Calculated properties

compound	functional	electron barrier from the lower sheet into the upper [eV]
2D heterostructure GeS/MoTeS	r2SCAN+rVV10 with HSE06 band edges	1.52
2D heterostructure InOBr/Cu2WS4	r2SCAN+rVV10 with HSE06 band edges	-0.430
2D heterostructure BiI3/HfNBr	r2SCAN+rVV10 with HSE06 band edges	-0.622
2D heterostructure MoSe2/In2Se3-up	r2SCAN+rVV10 with HSE06 band edges	1.41
2D heterostructure ZrSeS/Sb2Te3	r2SCAN+rVV10 with HSE06 band edges	-0.243
2D heterostructure MoSSe/WTe2	r2SCAN+rVV10 with HSE06 band edges	-0.053
2D heterostructure Mg(OH)2/arsenene	r2SCAN+rVV10 with HSE06 band edges	2.55
SnO on Mo0.75W0.25Se2	r2SCAN+rVV10 with HSE06 band edges	1.53
SrFI on HfS2	r2SCAN+rVV10 with HSE06 band edges	3.09
2D heterostructure In2Se3-tet/GaTe	r2SCAN+rVV10 with HSE06 band edges	-0.409
2D heterostructure HfSeS/WSe2	r2SCAN+rVV10 with HSE06 band edges	-1.195
ZrSeS on PtTeSe	r2SCAN+rVV10 with HSE06 band edges	-0.310
2D heterostructure AlOCl/SnS	r2SCAN+rVV10 with HSE06 band edges	1.51
2D heterostructure ZrS2/PtSSe	r2SCAN+rVV10 with HSE06 band edges	-1.03
2D heterostructure PdSe2/WS2	r2SCAN+rVV10 with HSE06 band edges	0.0623
2D heterostructure MgAl2Se4/MoTe2	r2SCAN+rVV10 with HSE06 band edges	0.425